FeInGaF<sub>6</sub> [#5] was studied in r²SCAN+U, where its C<sub>44</sub> equals 10.2 GPa, its C<sub>55</sub> equals 9.7 GPa, its C<sub>66</sub> equals 2.1 GPa, its C<sub>15</sub> equals -3.7 GPa, its C<sub>25</sub> equals 3.9 GPa and its C<sub>35</sub> equals 0.1 GPa.
Within r²SCAN+rVV10, Rh2Pd6ZnIn7 [P4/mmm] is found to have a shear modulus μ of 39 GPa and a Young modulus of 107 GPa.
Within DFT-r2SCAN, V<sub>3</sub>Ru [#71] is found to have a shortest V–Ru distance of 2.56 Å and a V–V nearest-neighbor distance of 2.56 Å.
BaRh<sub>2</sub>Sb<sub>2</sub> [#129] was studied in DFT-r2SCAN, where its interband part of Im ε(ω) at a photon energy of 0.5 eV equals 51, its interband part of Im ε(ω) at a photon energy of 0.75 eV equals 39, its interband part of Im ε(ω) at a photon energy of 1 eV equals 27, its interband part of Im ε(ω) at a photon energy of 1.25 eV equals 27, its interband part of Im ε(ω) at a photon energy of 1.5 eV equals 12 and its interband part of Im ε(ω) at a photon energy of 2 eV equals 10.
IrB [#63] was studied in optB88-vdW, where its density of electronic states g(E) within roughly 0.2 eV on either side of the Fermi level equals 0.121 states/eV per atom and its total energy with respect to the P4/nmm structure equals -38.51 meV/atom.
Within r²SCAN+rVV10, R-3 CaSnO3(0001) on P63/mmc BaNiO3(10-10) is found to have an ideal work of separation (W<sub>sep</sub>) of 1.38 J m⁻², a shortest interatomic distance across the interface of 2.30 Å and a dipole potential step across the interface of 0.593 eV.
KCr3S5 [C2/m] was studied in DFT-r2SCAN, where its V<sub>zz</sub> at the K nucleus equals -1.94 ×10²¹ V/m², its asymmetry parameter of the electric field gradient at K equals 0.73, its modulus of the potassium nuclear quadrupole coupling e²Qq/h equals 2.82 MHz and its highest nuclear quadrupole resonance frequency of potassium equals 1.53 MHz.
ytterbium thallium nitride (Yb3TlN) [Pm-3m] was studied in DFT-r2SCAN, where its mean Yb Bader volume equals 17.2 Å^3, its mean Tl Bader volume equals 43.0 Å^3 and its mean N Bader volume equals 15.6 Å^3.
AgTlGeBr<sub>6</sub> [#149] was studied in DD-RSH-CAM, where its calculated E<sub>g</sub> (direct) equals 2.309 eV.
Within DFT-HSE06, NiCr2O4 [I41/amd] is found to have an ε<sub>inf</sub> of 4.69, a real part of the refractive index of 2.16, an optical birefringence of 0.017, a normal-incidence reflectance below the band gap of 0.135 and an optical polarizability of 9.51 Å³ per formula unit.
Within DFT-r2SCAN, the (10-10) face of Mn<sub>5</sub>FeGe<sub>3</sub> [#193] is found to have a surface energy σ of 1.1 J m⁻².
Ag<sub>4</sub>Hg<sub>3</sub>Sn<sub>2</sub>Se<sub>9</sub> [#1] was studied in r²SCAN+rVV10, where its shear modulus μ equals 10 GPa and its Young modulus equals 27 GPa.
Within r²SCAN+rVV10, Sc3In3UTe8 [R-3m] is found to have an average net Bader charge per Sc atom of 1.66 e, an average net Bader charge per In atom of 0.59 e, an average net Bader charge per U atom of 1.73 e and an average net Bader charge per Te atom of -1.06 e.
MgTi3N [Pm-3m] was studied in PET-OMat-S (machine-learned potential), where its G<sub>VRH</sub> equals 76.07 GPa, its E<sub>Hill</sub> equals 192.9 GPa, its elastic stiffness constant C<sub>11</sub> equals 237.2 GPa, its elastic stiffness constant C<sub>12</sub> equals 89.56 GPa, its elastic stiffness constant C<sub>44</sub> equals 77.61 GPa and its ν<sub>H</sub> equals 0.268.
Within r²SCAN+rVV10, Sc5SbSe4 [R-3m] is found to have a ratio of the two largest principal plasma energies (smaller/larger) of 1, a flat-surface solar absorptance of 48 %, a visible light transmittance of a film 200 nm thick of 0.00 %, a negative of the ratio of the real to the imaginary part of the permittivity at 555 nm of 0.00, an optical reflectance for 555 nm light of 27 % and a difference in %R between polarizations (λ = 555 nm) of 0 points.
Within DFT-r2SCAN, Ba<sub>3</sub>SrBiO<sub>6</sub> [#148] is found to have a mean force-constant self-term for Ba of 91 N/m, a mean force-constant self-term for Sr of 142 N/m, a mean force-constant self-term for Bi of 321 N/m and a mean force-constant self-term for O of 94 N/m.